Computed values

crystal & space group & system & functional & result \\
\hline
V4Fe3Ru & P4/mmm & - & DFT (r2SCAN) & site-projected magnetic moment of V -0.79 μ_B; site-projected magnetic moment of Ru 0.33 μ_B \\
NiPt & Pmmm & - & DFT (r2SCAN) & mean atomic volume 13.2 A^3/atom \\
PbUO4 & Pbcm & uranium vacancy & r²SCAN with HSE06 band edges & ZPL energy for electron capture by the -2 charge state 1.77 eV; Franck-Condon shift dFC for capture of an electron by a center of charge -2 1.07 eV; mean phonon energy ħω for electron capture at q = -2 40 meV; Huang–Rhys factor S (lower bound, electron capture, q = -2) 26.4; classical activation energy for non-radiative electron capture by a centre of charge -2 0.12 eV; luminescence band maximum for radiative capture of an electron by the defect with charge -2 0.70 eV \\
La8As3SeS4 & R-3m & - & DFT (r2SCAN) & ħω_p 3.8 eV; square root of the mean-square Fermi velocity 0.59 ×10⁶ m/s; logarithmic average phonon frequency ω_log 15 meV; λ-weighted rms phonon frequency √⟨ω²⟩ 18 meV; λ⟨(ħω)²⟩ 93 meV²; phonon energy at 50% of the integrated e-ph coupling strength λ 14 meV \\
Li2CuPS4 & Pc & - & DFT-PBEsol & harmonic mean of the directional hole effective masses 1.341 m0 \\
Cu6TaVTe8 & P-4m2 & - & hybrid DFT (HSE06) & calculated fundamental gap including spin–orbit effects 1.27 eV \\
ScHf5Zn6 & Immm & - & DFT (r2SCAN) & bulk modulus B0 117 GPa \\
Ba4TeSeI2 & P2/m & - & r²SCAN+rVV10 & energy width ΔE of the hyperbolic window 0.00 eV; mean imaginary dielectric constant ε₂ due to interband transitions at wavelengths of 800 to 2500 nm 2.8 \\